Task: estimate the r2SCAN+rVV10 with HSE06 band edges result for TaC(100)/Bi2Al4O9(100), coincidence cell 2 (remark: this method failed a lab check: a barrier's change between two metals on one substrate).
Answer: n-type Schottky barrier 1.63 eV and p-type Schottky barrier 2.23 eV

Q: What does r2SCAN+rVV10 with HSE06 band edges give for Pnma HfSi(001) on Fm-3m CeO2(111) (remark: this method failed a lab check: a barrier's change between two metals on one substrate)?
A: The n-type Schottky barrier is 0.73 eV and the p-type Schottky barrier is 2.74 eV.

Q: What does r2SCAN+rVV10 with HSE06 band edges give for K(111)/CaF2(111) (remark: this method failed a lab check: a barrier's change between two metals on one substrate)?
A: The n-type Schottky barrier is 1.53 eV and the p-type Schottky barrier is 7.96 eV.

Task: estimate the r2SCAN with HSE06 band edges result for LaSi2 in contact with InAlP2(110) (remark: this method failed a lab check: a barrier's change between two contacts on one III–V crystal; this method failed a lab check: a barrier's change between two nitrides or other such compounds on Si or Ge).
Answer: n-type Schottky barrier 1.19 eV and p-type Schottky barrier 1.05 eV

Task: estimate the r2SCAN+rVV10 with HSE06 band edges result for Sn(100) in contact with scheelite-structured CaMoO4(112).
Answer: n-type Schottky barrier 0.77 eV

Q: What does r2SCAN+rVV10 with HSE06 band edges give for I41md NbP(001) on P3121 Te(10-10) (remark: this method failed a lab check: a barrier's change between two metals on one substrate)?
A: The n-type Schottky barrier is 0.27 eV.

Task: estimate the r2SCAN+rVV10 with HSE06 band edges result for PdCoO2(0001)/SnWO4(010) (remark: this method failed a lab check: a barrier's change between two metals on one substrate).
Answer: n-type Schottky barrier 0.32 eV and p-type Schottky barrier 1.46 eV

Q: What does r2SCAN with HSE06 band edges give for MgCu2 in contact with GaAs(001) (remark: this method failed its lab check)?
A: The n-type Schottky barrier is 0.58 eV and the p-type Schottky barrier is 0.64 eV.